[optB88-vdW] Ge3C (space group P3m1, no. 156): cell volume V = 157.8 Å³, number of formula units Z = 2, volume per atom = 19.72 Å³